First-principles data

hexagonal Zr$_3$CoNiPdAl$_3$ in No. 174
functional: r²SCAN
average QTAIM atomic volume of Zr: 14.3 Å³
average QTAIM atomic volume of Co: 20.2 Å³
average QTAIM atomic volume of Ni: 24.4 Å³
average QTAIM atomic volume of Pd: 25.6 Å³
average QTAIM atomic volume of Al: 11.4 Å³

monoclinic Cs$_2$InPu$_3$O$_{12}$ in No. 12
functional: r2SCAN+U
average QTAIM atomic volume of Cs: 40.2 Å³
average QTAIM atomic volume of In: 11.6 Å³
average QTAIM atomic volume of Pu: 13.8 Å³
average QTAIM atomic volume of O: 16.2 Å³

monoclinic Ag$_4$BiF$_7$ in No. 12
functional: r2SCAN+rVV10
average QTAIM atomic volume of Ag: 19.0 Å³
average QTAIM atomic volume of Bi: 16.1 Å³
average QTAIM atomic volume of F: 12.9 Å³

tetragonal Ca$_2$Ni$_4$SnGe$_3$ in No. 115
functional: r²SCAN
average QTAIM atomic volume of Ca: 13.2 Å³
average QTAIM atomic volume of Ni: 15.8 Å³
average QTAIM atomic volume of Sn: 20.9 Å³
average QTAIM atomic volume of Ge: 19.6 Å³

Chevrel-type NpMo$_6$Se$_8$
functional: r²SCAN
average QTAIM atomic volume of Np: 22.4 Å³
average QTAIM atomic volume of Mo: 14.2 Å³
average QTAIM atomic volume of Se: 25.7 Å³

tetragonal ZnGaAl in No. 107
functional: r²SCAN
average QTAIM atomic volume of Zn: 15.9 Å³
average QTAIM atomic volume of Ga: 17.9 Å³
average QTAIM atomic volume of Al: 13.7 Å³

Tl5PuSe4 in C2/m
functional: r2SCAN+rVV10
average QTAIM atomic volume of Tl: 31.3 Å³
average QTAIM atomic volume of Pu: 21.8 Å³
average QTAIM atomic volume of Se: 32.3 Å³

BaCa3Pt in Pmn21
functional: r2SCAN+rVV10
average QTAIM atomic volume of Ba: 40.8 Å³
average QTAIM atomic volume of Ca: 31.8 Å³
average QTAIM atomic volume of Pt: 61.0 Å³

CsMoO2F3 in Imma
functional: r²SCAN
average QTAIM atomic volume of Cs: 36.1 Å³
average QTAIM atomic volume of Mo: 9.0 Å³
average QTAIM atomic volume of O: 19.0 Å³
average QTAIM atomic volume of F: 15.1 Å³

hexagonal La$_4$VOSe$_6$ in No. 186
functional: r²SCAN
average QTAIM atomic volume of La: 20.9 Å³
average QTAIM atomic volume of V: 12.5 Å³
average QTAIM atomic volume of O: 13.7 Å³
average QTAIM atomic volume of Se: 30.6 Å³

C12H10Cl2N2S2 in P21/c
functional: r2SCAN+rVV10
average QTAIM atomic volume of C: 10.2 Å³
average QTAIM atomic volume of H: 7.1 Å³
average QTAIM atomic volume of N: 17.2 Å³
average QTAIM atomic volume of S: 25.2 Å³
average QTAIM atomic volume of Cl: 28.6 Å³

orthorhombic PdZn$_2$Al$_6$ in No. 71
functional: r²SCAN
average QTAIM atomic volume of Pd: 35.5 Å³
average QTAIM atomic volume of Zn: 28.3 Å³
average QTAIM atomic volume of Al: 10.4 Å³

monoclinic Na$_2$Sr$_5$Cl$_{12}$ in No. 12
functional: r2SCAN+rVV10
average QTAIM atomic volume of Na: 8.6 Å³
average QTAIM atomic volume of Sr: 19.1 Å³
average QTAIM atomic volume of Cl: 34.4 Å³

orthorhombic Rb$_2$MnSnTe$_4$ in No. 70
functional: r2SCAN+rVV10
average QTAIM atomic volume of Rb: 31.8 Å³
average QTAIM atomic volume of Mn: 17.2 Å³
average QTAIM atomic volume of Sn: 24.9 Å³
average QTAIM atomic volume of Te: 51.3 Å³

orthorhombic Sc$_2$CuAl in No. 38
functional: r²SCAN
average QTAIM atomic volume of Sc: 13.0 Å³
average QTAIM atomic volume of Cu: 25.7 Å³
average QTAIM atomic volume of Al: 24.2 Å³

tetragonal TlPdPS$_4$ in No. 140
functional: r2SCAN+rVV10
average QTAIM atomic volume of Tl: 30.4 Å³
average QTAIM atomic volume of Pd: 23.1 Å³
average QTAIM atomic volume of P: 10.5 Å³
average QTAIM atomic volume of S: 28.4 Å³